Computed values

r2SCAN+U predicts that Na3CuFe2O6 (space group C2/m) has an energy above competing phases of 19 meV/atom.